Simulation summary

compound  space group  method  result
TaVSn₂  I4mm  DFT (r2SCAN)  unit cell volume (Z = 2) 166.0 Å³; volume per atom 20.76 Å³
nickel  Fm3̄m  DFT (PBEsol)  unit cell volume (4 atoms) 41.53 Å³
Fe₂Ni  P3̄m1  DFT (r2SCAN)  unit cell volume (3 atoms) 34.59 Å³
MgSnGe₂N₄  Cm  PET-MAD-S 1.6 (machine-learned potential)  unit cell volume 213.3 Å³; number of atoms in the cell 16
Zr₂Sn₂SbTe  P4/nmm  DFT (r2SCAN)  unit cell volume 291.0 Å³; number of atoms in the cell 12
Fe₄Pt₃O₁₂  P6₃/mmc  r2SCAN+U  unit cell volume 431.7 Å³; number of atoms in the cell 38
Zr₁₂In₂BiPb  Fm3̄  DFT (r2SCAN)  unit cell volume (64 atoms) 1457 Å³; volume per atom 22.77 Å³
Tl₂InBr₄Cl  I4mm  DFT (PBEsol)  unit cell volume (16 atoms) 556.5 Å³; volume per atom 34.78 Å³
SrMgH4  Cmc21  DFT (PBE)  unit cell volume (24 atoms) 301.5 Å³
Ba₂Cu₃O₄Cl₂  I4/mmm  MS2  unit cell volume (Z = 2) 427.5 Å³; volume per atom 19.43 Å³
La3Si2O7Cl3  P21  DFT (r2SCAN)  unit cell volume (30 atoms) 491.4 Å³
PbSnTe₂  P4/mmm  SevenNet-l3i5 (machine-learned potential)  unit cell volume (4 atoms) 136.9 Å³; volume per atom 34.23 Å³
zircon-type yttrium orthoarsenate  -  hybrid DFT (HSE06)  unit cell volume 314.2 Å³; number of atoms in the cell 24
Ti₄Mg₃  P6/mmm  SCAN  unit cell volume 130.2 Å³; number of formula units Z 1
LuOs2Si2  I4/mmm  DFT (r2SCAN)  unit cell volume 163.5 Å³; number of atoms in the cell 10; volume per atom 16.35 Å³
KCuThS₃  Cmcm  HSEsol  unit cell volume (Z = 4) 586.8 Å³